First-principles data

| Crystal | Symmetry | Method | Result |
|---|---|---|---|
| Si in Ge(001) under +1% strain exposed to Te at Δμ_Te = −0.2 eV | - | r²SCAN | surface free energy 0.349 J/m2; phase-boundary distance 0.71 eV; energy of the segregated relative to the unsegregated state -0.111 eV |
| Bi in Si(001) under +2.5% strain exposed to Br at Δμ_Br = −0.5 eV | - | r²SCAN | surface free energy 0.806 J/m2; chemical potential Δμ at clearing -1.11 eV; mean value of the surface stress 0.0841 N/m; phase-boundary distance 0.58 eV; energy of the segregated relative to the unsegregated state -1.99 eV |
| ThSbTe | P4/nmm | r²SCAN+D4, for its lowest face | surface energy 0.46 J/m2; Φ 3.86 eV |